Calculated properties

crystal	symmetry	observed	functional	result
O3 Pb1 Zr1	Imma	O3 Pb1 Zr1 (Pbam): refractive index 2.16 (at 589 nm, least principal value), electronic permittivity 4.8	r2SCAN shifted to the HSE06 gap	refractive index in the long-wavelength limit 2.37; ion-clamped dielectric constant 5.61; n(589 nm) 2.46; double refraction at long wavelengths 0.027; birefringence value (Δn) at λ = 589 nm 0.037; V-number 20
H2 O3 P1 Se1 Tl1	Cm	-	r2SCAN shifted to the HSE06 gap	refractive index in the long-wavelength limit 2.02; ion-clamped dielectric constant 4.07; n(589 nm) 2.10; double refraction at long wavelengths 0.145; birefringence value (Δn) at λ = 589 nm 0.175; V-number 17
Br8 Ca1 Mn3	R-3m	-	r2SCAN+U+rVV10 shifted to the HSE06 gap	refractive index in the long-wavelength limit 1.90; ion-clamped dielectric constant 3.62; n(589 nm) 1.94; double refraction at long wavelengths 0.039; birefringence value (Δn) at λ = 589 nm 0.043; V-number 31
Cs2AcBiS4	P2/m	-	r2SCAN+rVV10 shifted to the HSE06 gap	refractive index in the long-wavelength limit 2.39; ion-clamped dielectric constant 5.71; n(589 nm) 2.57; double refraction at long wavelengths 0.154; birefringence value (Δn) at λ = 589 nm 0.223; photon energy at which the direct absorption coefficient reaches 1 μm⁻¹ 2.99 eV
C19H16BrNO	P2_1	-	r2SCAN+rVV10 shifted to the HSE06 gap	refractive index in the long-wavelength limit 1.81; ion-clamped dielectric constant 3.28; n(589 nm) 1.87; double refraction at long wavelengths 0.126; birefringence value (Δn) at λ = 589 nm 0.138; V-number 18
Na4AgCl5	Immm	-	r2SCAN shifted to the HSE06 gap	refractive index in the long-wavelength limit 1.67; ion-clamped dielectric constant 2.78; n(589 nm) 1.69; double refraction at long wavelengths 0.016; birefringence value (Δn) at λ = 589 nm 0.020; V-number 42
CuPaS3	Cmcm	-	r2SCAN shifted to the HSE06 gap	refractive index in the long-wavelength limit 3.46; ion-clamped dielectric constant 12.0; n(589 nm) 4.52; double refraction at long wavelengths 0.131; birefringence value (Δn) at λ = 589 nm 0.741; photon energy at which the direct absorption coefficient reaches 1 μm⁻¹ 1.10 eV
Ca2 Fe22 O33	P1	-	r2SCAN+U shifted to the HSE06 gap	refractive index in the long-wavelength limit 2.32; ion-clamped dielectric constant 5.40; n(589 nm) 2.40; double refraction at long wavelengths 0.056; birefringence value (Δn) at λ = 589 nm 0.076; photon energy at which the direct absorption coefficient reaches 1 μm⁻¹ 1.34 eV
C18 F16	P-1	-	r2SCAN+rVV10 shifted to the HSE06 gap	refractive index in the long-wavelength limit 1.70; ion-clamped dielectric constant 2.88; n(589 nm) 1.75; double refraction at long wavelengths 0.305; birefringence value (Δn) at λ = 589 nm 0.355; V-number 18
Ag1 O4 P1 Zn1	I-4	-	r2SCAN shifted to the HSE06 gap	refractive index in the long-wavelength limit 1.67; ion-clamped dielectric constant 2.78; n(589 nm) 1.68; double refraction at long wavelengths 0.013; birefringence value (Δn) at λ = 589 nm 0.014; V-number 53
Ba1 Eu1 Li1 O3	Cmcm	-	r2SCAN shifted to the HSE06 gap	refractive index in the long-wavelength limit 1.86; ion-clamped dielectric constant 3.47; n(589 nm) 1.90; double refraction at long wavelengths 0.071; birefringence value (Δn) at λ = 589 nm 0.083; V-number 32
Ac1 Ca2 O6 U1	R3	-	r2SCAN+U shifted to the HSE06 gap	refractive index in the long-wavelength limit 1.93; ion-clamped dielectric constant 3.72; n(589 nm) 1.96; double refraction at long wavelengths 0.014; birefringence value (Δn) at λ = 589 nm 0.014; V-number 37
CaLa2GeO6	R-3	-	r2SCAN shifted to the HSE06 gap	refractive index in the long-wavelength limit 1.97; ion-clamped dielectric constant 3.88; n(589 nm) 2.00; double refraction at long wavelengths 0.056; birefringence value (Δn) at λ = 589 nm 0.059; V-number 49
O7 P2 Sb1	P2_1	-	r2SCAN shifted to the HSE06 gap	refractive index in the long-wavelength limit 2.52; ion-clamped dielectric constant 6.34; double refraction at long wavelengths 0.850; birefringence value (Δn) at λ = 589 nm 1.356; photon energy at which the direct absorption coefficient reaches 1 μm⁻¹ 1.33 eV; calculated absorption onset relative to the band gap 0.15 eV
CsLiTl2Cl8	R32	-	r2SCAN+rVV10 shifted to the HSE06 gap	refractive index in the long-wavelength limit 1.84; ion-clamped dielectric constant 3.40; n(589 nm) 1.91; double refraction at long wavelengths 0.058; birefringence value (Δn) at λ = 589 nm 0.073; V-number 17
C20H14Co	P-1	-	r2SCAN+rVV10 shifted to the HSE06 gap	refractive index in the long-wavelength limit 1.94; ion-clamped dielectric constant 3.77; n(589 nm) 1.87; double refraction at long wavelengths 0.372; birefringence value (Δn) at λ = 589 nm 0.464; photon energy at which the direct absorption coefficient reaches 1 μm⁻¹ 1.83 eV